| formula | space group | method | result |
|---|---|---|---|
| Y2Ni3RhGa4 | P-4m2, No. 115 | DFT-r2SCAN | unit cell volume (Z = 1) 163.3 Å³ |
| Pb2TeI2 | R-3m | vdW-DF3-opt2 | cell volume V (hexagonal axes) 583.8 Å³; number of formula units Z 3; volume per atom 38.92 Å³ |
| ordered Ta1.5Nb0.5Mo | P4/mmm, No. 123 | DFT-r2SCAN | volume of the unit cell 102.6 Å³; number of atoms in the cell 6; volume per atom 17.10 Å³ |
| BaAlGeF | P4/nmm | SG4 | volume of the unit cell 171.0 Å³; number of atoms in the cell 8 |
| nickel(II) hexachlorostannate(IV) | P-31c, No. 163 | r2SCAN+U+rVV10 | conventional cell volume 381.9 Å³; number of atoms in the cell 16; volume per atom 23.87 Å³ |
| Ni3Zn2Al | P4/mmm | MACE-MPA-0 (machine-learned potential) | volume of the unit cell (6 atoms) 72.69 Å³ |
| Ba3Ag2Al4 | C2/m, No. 12 | DFT-r2SCAN | volume of the unit cell 541.1 Å³; number of formula units Z 2; volume per atom 30.06 Å³ |
| LaAl4 | I4/mmm, No. 139 | DFT-r2SCAN | conventional cell volume (Z = 2) 212.2 Å³ |
| Au2BiSbS4 | Cc | DFT-PBE | volume of the unit cell 1087 Å³; number of atoms in the cell 32; volume per atom 33.98 Å³ |
| Ge2Bi2Te5 | Cm | DFT-PBE | unit cell volume (Z = 2) 607.7 Å³ |
| WIr7 | Fm-3m | DFT-r2SCAN | unit cell volume (Z = 4) 458.9 Å³ |
| beta-LiAl | Fd-3m | BLYP | unit cell volume 264.5 Å³; number of formula units Z 8 |
| RbClO4 | C2/m | DFT-r2SCAN | cell volume V 389.0 Å³; number of formula units Z 4; volume per atom 16.21 Å³ |
| La2Rh3 | Cmce, No. 64 | DFT-r2SCAN | volume of the conventional unit cell (Z = 4) 425.4 Å³ |
| CsTmS2 | P63/mmc | DFT-r2SCAN | unit cell volume (8 atoms) 227.7 Å³ |
| Y5N | R-3m | DFT-r2SCAN | unit-cell volume (hexagonal axes) 484.9 Å³; number of formula units Z 3 |